Calculated properties

We ran r2SCAN on Sr₂Ag₇Sn (No. 115) and found that its density of states at the Fermi level with spin-orbit coupling is 0.37 per eV per atom.

We ran r2SCAN on TaWMoP₃ (No. 146) and found that its bulk resistivity at room temperature is 16.5 μΩ-cm.

We ran PBEsol on HSE06 bands+SOC on p-type conduction in HfZr₃O₈ (No. 121) (remark: At their thermal speed the carriers would travel less than 0.5 nm between collisions, so transport in bands, which the calculation assumes, doesn't hold) and found that its conductivity effective mass m*_a (300 K) is 2.7 mₑ and its m*_cond (∥ c, 300 K) is 1.3 mₑ.

When a trigonal platinum diselenide (0001)/hexagonal vanadium aluminum carbide (0001) stack is calculated with r2SCAN+rVV10, the separation work is 2.60 J m⁻², the d_min (film–substrate) is 2.37 Å and the work function difference (PtSe₂ minus V₂AlC) is 0.0892 eV.

We ran r2SCAN on Pd₃Au₂Sn₂ (No. 166) and found that its computed band-gap energy is 0.00 eV.

When Pd4SiP (Pnma) is calculated with r2SCAN, the minimum Pd–P interatomic distance is 2.32 Å and the minimum Pd–Si interatomic distance is 2.47 Å.

When CaHf₂F₁₁ (No. 72) is calculated with r2SCAN (remark: has imaginary modes; may be too low, without LO-TO splitting), the maximum phonon frequency is 626 1/cm.

When HoPtBi (F-43m) is calculated with r2SCAN+SOC (remark: The undoped crystal's own electrons and holes change the coefficient by 10 μV/K or more up to 10¹⁹ per cm³ at 300 K, up to 10²⁰ at 600 K and up to 10²⁰ at 900 K, and the second set's often at heavier doping and lower temperature too. Those values, of which some even have their sign reversed, hang on the overlap, and on giving electrons and holes the same relaxation time. In the DFT code and without spin-orbit coupling, HSE06 gives these bands no gap), the thermoelectric power of the undoped crystal at room temperature with density-of-states scattering is 10 uV/K, the thermoelectric power of the undoped crystal at 600 K with density-of-states scattering is 16 uV/K and the thermoelectric power of the undoped crystal at 900 K with density-of-states scattering is 14 uV/K.

We ran PET-OMAD-S (machine-learned potential) on Cs₂K₂Mg₄SbAs₃ (No. 107) ((001)-plane biaxial strain: +1.5%, cell clamped out of plane) (remark: without LO-TO splitting) and found that its highest-frequency Γ mode without LO–TO splitting is 295 1/cm.

When In2VBr5 (Fmm2) is calculated with r2SCAN+U+rVV10 shifted to the HSE06 gap, the computed absorption edge offset above E_g is 0.21 eV, the absorption threshold for vertical transitions at α = 10 μm⁻¹ is 3.77 eV, the coefficient of direct absorption for 589 nm light is 0.00 per μm and the η_max of an ideal 0.5 μm thick solar cell (direct transitions only) is 10.9 %.

We ran a learned potential on amorphous GeSiTe (atomic ratio Ge:Si:Te = 21:16:63) and found that its ρ_mass is 4.784 g/cm^3, its atomic number density ρ_0 is 28.769 atoms/nm³ and its mean coordination number is 2.769.

We ran r2SCANh on CaUHf₂₂O₂₄N₁₆ (No. 1) and found that its mean atomic volume is 14.1 A^3/atom.

We ran r2SCAN on amorphous Si–Mg–O–N (29.1 at.% Si, 11.3 at.% Mg, 39.3 at.% O and 20.2 at.% N) (remark: a learned potential made the glass) and found that its formation energy E_f is -2.210 eV/atom.

When Li2HgBr4 (I-4) is calculated with r2SCAN+rVV10, the electron mass m* in the basal (ab) plane is 0.44 mₑ and the electron effective mass along c is 0.65 mₑ.

When Ti₂RuC (No. 194) is calculated with HSE06, the E_f is -0.72 eV/atom.

When UW₃O₁₁ (No. 51) is calculated with r2SCAN+U, the computed E_g (with SOC) is 0.00 eV.

We ran r2SCAN on ScZr₂Ag (No. 51) and found that its Sc 3d partial density of states at the Fermi level per eV per Sc atom is 0.98, its Zr 4d partial density of states at the Fermi level per eV per Zr atom is 0.76 and its Ag 4d partial density of states at the Fermi level per eV per Ag atom is 0.072.

We ran r2SCAN with HSE06 band edges on a vacancy on the Hf sublattice in Cu₂HfTe₂S (No. 12) (at the defect's most favorable μ limit) (remark: further charges may be stable) and found that its formation energy for E_F in the middle of the band gap is 2.13 eV.

When cubic gallium phosphide (110) with a monoclinic copper germanium selenide (010) overlayer is calculated with r2SCAN+rVV10 with HSE06 band edges, the barrier height for holes going from Cu₂GeSe₃ to GaP is 0.73 eV and the barrier height for electrons going from GaP to Cu₂GeSe₃ is -1.00 eV.

We ran DD-PBE0 on SrPtCl6 (R-3m) and found that its computed minimum vertical band gap is 3.416 eV.

We ran PBEsol on PtCu₃Al₄ (No. 123) and found that its E_f is -0.38 eV/atom.

We ran r2SCAN on the (100) surface of CoPTe (Pca21) (8.7 Å film) and found that its surface energy per unit area is 0.83 J m⁻².

We ran PBEsol on SrMgAl₄ (No. 191) (+2% uniaxial strain parallel to [112̄0]) (remark: doubtful: the k-mesh, or the interpolation on it, may be too coarse) and found that its mean atomic volume is 22.1 A^3/atom.

We ran r2SCAN+rVV10 on K₂OsBr₂Cl₄ (No. 12) and found that its minimum Os–Cl interatomic distance is 2.32 Å, its minimum Os–Br interatomic distance is 2.51 Å and its minimum K–Cl interatomic distance is 3.26 Å.